{"formula": "La2Sc2O", "sg": "P4/mmm", "xc": "r2SCAN meta-GGA", "median-to-maximum ratio of the plasma frequencies along the three principal axes": 0.87, "flat-surface absorptance averaged over the solar spectrum [%]": 40, "visible light transmittance of a film 10 nm thick [%]": 31, "plasmonic quality factor −ε1/ε2 at 633 nm": 0.39, "reflectivity R(λ = 633 nm) [%]": 59, "polarization-dependent reflectance difference (633 nm) [points]": 2}